First-principles data

| Formula | Symmetry | Functional | Remark | Result |
|---|---|---|---|---|
| K2CdF2Cl2 | P4/mmm | DFT-LDA | - | conventional cell volume 167.9 Å³; number of formula units Z 1 |
| stannite-type Cu$_{2}$HgSnSe$_{4}$ | - | GGA-PBE | - | conventional cell volume (Z = 2) 410.3 Å³; volume per atom 25.64 Å³ |
| Li$_{2}$MgCoN$_{2}$ | #160 | DFT-LDA | not the ground state | conventional cell volume (hexagonal axes, Z = 3) 162.0 Å³; volume per atom 9.001 Å³ |
| AuSe | C2/m | AM05 | - | conventional cell volume (Z = 4) 199.0 Å³ |
| chalcopyrite BeCN2 | I-42d | rev-vdW-DF2 | - | conventional cell volume (Z = 4) 98.40 Å³ |
| YTaGa | #129 | GGA-PBEsol | - | conventional cell volume (6 atoms) 126.7 Å³ |
| In3Al3N2P4 | P3m1 | GGA-PBEsol | - | conventional cell volume (12 atoms) 231.2 Å³ |
| Cd$_{2}$GeSiN$_{4}$ | #82 | optB88-vdW | - | conventional cell volume 206.4 Å³; number of formula units Z 2 |
| Cu2O | R-3m | PBEsol+D3(BJ) | doubtful: it relaxed to a cell whose proportions differ from the given one's by over 8% | conventional cell volume (hexagonal axes, 18 atoms) 322.0 Å³; volume per atom 17.89 Å³ |
| Nb3Sb | Pm-3n | GGA-PBEsol | - | conventional cell volume (Z = 2) 143.0 Å³ |
| MgZnS$_{2}$ | #160 | N12 | - | conventional cell volume (hexagonal axes) 246.0 Å³; number of formula units Z 3; volume per atom 20.50 Å³ |
| Hg$_{6}$SSe$_{2}$Te$_{3}$ | #25 | N12 | - | conventional cell volume (12 atoms) 381.3 Å³; volume per atom 31.77 Å³ |
| Ca$_{2}$MgTeS$_{2}$ | #71 | optB88-vdW | - | conventional cell volume 287.4 Å³; number of formula units Z 2 |
| KNi$_{12}$Be$_{8}$CdAs$_{4}$ | #47 | r²SCAN | - | conventional cell volume (26 atoms) 332.5 Å³; volume per atom 12.79 Å³ |
| SnGe$_{2}$Si$_{2}$ | #8 | GFN1-xTB (tight binding) | - | conventional cell volume 492.7 Å³; number of formula units Z 4 |
| ZrSi3O8 | C222 | GGA-PBEsol | - | conventional cell volume (Z = 2) 239.6 Å³ |
| SbTe$_{2}$Se$_{3}$ | #6 | PET-OMAD-S (machine-learned potential) | - | conventional cell volume (6 atoms) 158.7 Å³; volume per atom 26.45 Å³ |
| Ni$_{2}$PtSe$_{4}$ | #166 | r²SCAN | - | conventional cell volume (hexagonal axes, 21 atoms) 398.4 Å³ |
| Mo2Re2S5Te2Se | Pm | HSE06+D3(BJ) | - | conventional cell volume 218.8 Å³; number of formula units Z 1 |
| Bi$_{8}$Se$_{9}$ | #166 | r2SCAN+rVV10 | - | conventional cell volume (hexagonal axes, 51 atoms) 1518 Å³ |
| YNi | Pm-3m | r²SCAN | - | conventional cell volume 38.22 Å³; number of formula units Z 1 |
| C$_{6}$N$_{4}$ | #14 | HSE06+D3(BJ) | - | conventional cell volume 311.6 Å³; number of formula units Z 2 |
| rock-salt InSb | - | r²SCAN | - | conventional cell volume 225.7 Å³; number of formula units Z 4 |
| BaZnSe$_{2}$ | #84 | PET-OMat-S (machine-learned potential) | - | conventional cell volume (8 atoms) 292.8 Å³; volume per atom 36.60 Å³ |
| HgMgTe2 | R3m | r²SCAN | - | conventional cell volume (hexagonal axes) 415.4 Å³; number of formula units Z 3 |
| AlGa$_{2}$ | #225 | RPBE | - | conventional cell volume (12 atoms) 250.4 Å³ |
| WNi | #123 | rSCAN | - | conventional cell volume 25.91 Å³; number of atoms in the cell 2 |
| hcp Ta | P63/mmc | EAM (force field) | doubtful: it relaxed to a cell whose proportions differ from the given one's by over 8% | conventional cell volume (2 atoms) 35.48 Å³ |
| Hf2TeO6 | P21/c | r²SCAN | - | conventional cell volume (36 atoms) 450.7 Å³; volume per atom 12.52 Å³ |
| Ti$_{2}$NbTe$_{6}$ | #12 | BEEF-vdW | - | conventional cell volume 524.6 Å³; number of atoms in the cell 18 |
| Mg$_{2}$CuGe | #216 | GGA-PBE | - | conventional cell volume 282.4 Å³; number of formula units Z 4 |
| CeNiC$_{2}$ | #38 | BEEF-vdW | - | conventional cell volume (8 atoms) 108.1 Å³; volume per atom 13.51 Å³ |